rVV10 predicts that trigonal SnCdTe₂ in #156 ((0001) biaxial strain, ε = +3%) has a lowest zone-center optical phonon frequency (negative if imaginary) of 12.85 cm^-1.
r²SCAN gives BiInMoO6 in P-31c a nearest-neighbour bond length d(Mo–O) of 1.93 angstrom, a nearest-neighbour bond length d(In–O) of 2.15 angstrom and a nearest-neighbour bond length d(Bi–O) of 2.38 angstrom.
r²SCAN gives the (0001) surface of CaIr2P2 in P3221 (ending in half a plane of Ir over P) a work function Φ of 4.2 eV.
r²SCAN gives FrLiAmO3 in Cmcm an Am-6d N(EF) per eV per Am atom of 0.043, an Am-5f N(EF) per eV per Am atom of 1.12 and an O-2p N(EF) per eV per O atom of 0.11.
r²SCAN+rVV10 gives a-As–Se (49 at.% As and 51 at.% Se) (remark: a learned potential made the glass) a volumetric mass density of 4.468 g cm⁻³, an E of 16.971 GPa, a mean coordination number of 2.487, a mean bond length of 2.439 angstrom and a formation energy relative to the pure elements of -0.018 eV per atom.
r²SCAN shifted to the HSE06 gap predicts that orthorhombic GdYS₃ in #62 has a theoretical absorption edge offset above Eg of 0.51 eV, an energy at which direct absorption first reaches 10 per micrometre of 3.04 eV, a direct-transition absorption coefficient α(589 nm) of 1.1 per μm and an ideal solar cell efficiency for a 0.5 μm thick absorber with direct absorption only of 15.0 %.
GGA-PBEsol gives rhombohedral Cs₃K₂AgSb₂ in #166 an elastic stiffness c33 of 38.49 GPa, an elastic stiffness c44 of 5.12 GPa, a polycrystalline Poisson's ratio ν (Hill average) of 0.274, a polycrystalline longitudinal sound velocity of 2.477 km s⁻¹, a transverse elastic wave velocity in the polycrystal of 1.381 km s⁻¹ and a θD from elastic constants of 133.8 K.
r²SCAN predicts that Pd4Ge in Cmmm has a D(EF) of 0.38 per eV per atom.
LDA gives α-oxygen in #12 (at 1.5 GPa) a lowest zone-center optical phonon frequency (negative if imaginary) of 168.2 cm^-1.
r²SCAN predicts that Ca2GaSi3 in Imm2 has a line resistivity at 8 nm linewidth and 300 K (square cross-section, r2SCAN) of 36.2 μΩ·cm.
r²SCAN gives hexagonal CuInBi in #186 a lowest zone-center optical phonon frequency (negative if imaginary) of 32.88 cm^-1.
r²SCAN+rVV10 predicts that tetragonal K₂Mg₂InCl₇ in #139 has a theoretical minimum vertical gap between the valence and conduction bands of 4.49 eV.
r²SCAN with HSE06 band edges predicts that Cl on O's site in Lu6Ge4O17 in P2/c (site 4g at 0.49 0.42 0.61, in the growth that favours it most) has a formation energy at the VBM for charge state 0 of 3.17 eV and a formation energy at the VBM for charge state -1 of 6.54 eV.
r²SCAN+rVV10 predicts that rhombohedral PtSn₃S₈ in #166 (T = 600 K) has a lattice thermal conductivity of 6.5 W/m-K, a kL (no isotope scattering) of 6.6 W/m-K, a κph with boundary scattering for 100 nm grains of 4.2 W/m-K, a lattice thermal diffusivity αL of 3.6 mm²/s, a heat capacity at constant volume (Cv) of 1.79 MJ/(m³ K) and a specific-heat-weighted anharmonic phonon linewidth in percent of frequency of 2.6.
r²SCAN with HSE06 band edges predicts that a F substitutional on O in high-temperature barium metagermanate (Wyckoff site 4a, x = 0.24, y = 0.1, z = 0.59) has a ZPL (h⁺ capture at q = -1) of 3.27 eV, an E_rel (h⁺ capture at q = -1) of 1.52 eV, an average phonon energy for hole capture in charge state -1 of 45 meV, a Huang–Rhys factor (lower bound) for hole capture in the -1 charge state of 33.5, a classical hole capture barrier from the configuration coordinate diagram (initial charge -1) of 0.51 eV and an emission peak energy for radiative hole capture in charge state -1 of 1.76 eV.
r²SCAN+rVV10 gives monoclinic Ba₆Ge₂NH in #14 an E_form of -0.7 eV per atom.
r²SCAN gives rhombohedral BaRh₁₂P₆ in #166 a cell volume per atom of 15 A^3/atom.
r²SCAN gives tetragonal CoRu₄Al₅ in #123 a Drude plasma frequency of 5.67 eV, a root-mean-square Fermi velocity of 4.79 ×10⁵ m/s, a resistivity–mean free path product (ρλ) of 8.52 ×10⁻¹⁶ Ω m², a minimum plasma energy ħω_p of 4.53 eV, a highest plasma frequency ωp in any direction of 6.16 eV and a product of resistivity and electron mean free path along the most favourable axis of 7.19 ×10⁻¹⁶ Ω m².
CHGNet 0.3.0 (machine-learned potential) gives RuIrO4 in Cmmm a lowest zone-center optical phonon frequency (negative if imaginary) of -71.17 cm^-1.
HSE12s gives the orthorhombic Cu₆Zn₅Al(010) surface in #65 (film 6.3 angstroms in thickness) (remark: doubtful: it includes the strain energy of another functional's geometry) a surface energy of 1.2 J m⁻².
r²SCAN gives hexagonal Y₃Mg₃AgAl₂ in #189 an ε2^inter(3 eV) of 8.2 and an ε2^inter(5 eV) of 6.2.
r²SCAN+rVV10 gives monoclinic Tl₂MgUTe₄ in #10 a theoretical energy gap of 0.0 eV.
revTPSS gives CdCl2-type cobaltous chloride in #166 (remark: it relaxed far from the starting structure) a net spin moment of 1.0 μ_B/atom.
r²SCAN gives monoclinic Na₂H₂Cl₃F in #6 a ρ_calc of 1.901 g cm⁻³, an average nearest-neighbor distance of 1.724 angstrom, a lattice parameter along the a axis of 5.570 angstrom, a lattice parameter b of 4.065 angstrom, a c of 6.697 angstrom and a β angle of the conventional unit cell of 93.24 deg.
HSE predicts that trigonal CaCrTeO₆ in #163 has a theoretical minimum vertical gap between the valence and conduction bands of 2.84 eV and a theoretical band gap including spin-orbit coupling of 2.78 eV.
r²SCAN+rVV10 predicts that monoclinic InAsTe₃ in #11 (T = 300 K) has a median group velocity vg of the heat carriers in the most thermally resistive direction of 1.1 km s⁻¹ and a median τph (heat carriers, lowest-κ direction) of 52 ps.
r²SCAN predicts that cubic KIrO₃ in #201 has a nearest-neighbour bond length d(Ir–O) of 1.93 angstrom and a nearest-neighbour bond length d(K–O) of 2.60 angstrom.
r²SCAN gives LaGe in Cmcm an ε2^inter(0.5 eV) of 28, an ε2^inter(0.75 eV) of 24, an ε2^inter(1 eV) of 20, an ε2^inter(1.25 eV) of 17, an ε2^inter(1.5 eV) of 17 and an ε2^inter(2 eV) of 16.
r²SCAN predicts that the hexagonal Pr₅Sn₃(101̄1) surface in #193 (Sn-terminated, with a half-occupied layer of Pr and Pr beneath) has a work function Φ of 3.5 eV.
GFN1-xTB (tight binding) gives trigonal Al₂PAs in #156 (+2.4% biaxial strain parallel to (0001), zero out-of-plane strain) a lowest zone-center optical phonon frequency (negative if imaginary) of 72.52 cm^-1.
HSE06+SOC gives tetragonal MgRuSn₄ in #140 a thermoelectric power of the undoped crystal parallel to the a axis at 300 K of -16 uV/K, a thermoelectric power of the undoped crystal parallel to the a axis at 600 K of -23 uV/K, a thermoelectric power of the undoped crystal parallel to the a axis at 900 K of -26 uV/K, a c-axis Seebeck coefficient αc (undoped, T = 300 K) of 15 uV/K, a c-axis Seebeck coefficient αc (undoped, T = 600 K) of 13 uV/K and a c-axis Seebeck coefficient αc (undoped, T = 900 K) of 11 uV/K.
HSE06+SOC gives electrons in rhombohedral SnS₂ (stannic sulfide) in #166 a Seebeck coefficient at 600 K and a carrier concentration of 1e+18 cm⁻³ of -644 uV/K, a Seebeck coefficient at 600 K and a carrier concentration of 1e+19 cm⁻³ of -446 uV/K, a Seebeck coefficient at 600 K and a carrier concentration of 1e+20 cm⁻³ of -252 uV/K and a Seebeck coefficient at 600 K and a carrier concentration of 1e+21 cm⁻³ of -86 uV/K.